Crystal	Symmetry	Method	Remark	Piezoelectric strain coefficient (d34) [pC/N]	Piezoelectric strain coefficient (d36) [pC/N]
Cu₂GaAlSe₂S₂	No. 5	DFT-r2SCAN	signs depend on the cell's orientation	-1.2	0.9